Simulation summary

Compound & Symmetry & Case & Functional & Result \\
\hline
Sr2RhN & No. 123 & (001) face, top layer Rh, then Sr2N and, on the other side, top layer Sr2N, then Rh & r2SCAN+rVV10 & mean surface energy γ 1.24 J m-2; isotropic part of the mean tensile surface stress 0.4 N/m \\
Fr2Cu2TiTe4 & No. 21 & - & r2SCAN+rVV10 shifted to the HSE06 gap & n(0) 2.65; ε_∞ 7.01; n at 589 nm 3.36; Δn(λ → ∞) 0.172; birefringence value (Δn) at λ = 589 nm 0.368; direct absorption onset at α = 1 μm⁻¹ 2.07 eV \\
Y2RuAl4Ge2 & I4/mmm & - & r2SCAN & real part of the dielectric constant at a wavelength of 633 nm 2.4; ε_2 at 633 nm 14 \\
Sr5Pt2Sn & No. 140 & - & r2SCAN & unscreened Drude plasma frequency ħω_p 1.83 eV; minimum unscreened plasma energy over polarizations 1.77 eV; lowest bulk plasmon energy 9.61 eV; solar absorptance at zero transmittance 53 %; visible light transmittance of a 10 nm film 35 %; width of the hyperbolic frequency range 0.00 eV \\
Co5SiB2 & I4/mcm & - & r2SCAN & ρ 7.74 g/cm3; energy above the convex hull of competing phases 17 meV per atom; cohesive energy 5.34 eV atom⁻¹; DOS(E_F) 0.35 per eV per atom \\
Co2Ga3 & No. 164 & - & r2SCAN & lowest zone-center optical phonon frequency (negative if imaginary) 137.4 cm-1 \\
SrP5 & No. 11 & - & r2SCAN & interband ε_2 at 3 eV 6.3; interband ε_2 at 5 eV 11 \\
SnGe7Te8 & No. 160 & at 300 K & r2SCAN+rVV10 & phonon frequency below which 50% of the heat is carried 44 cm-1; phonon frequency below which 90% of the heat is carried 112 cm-1 \\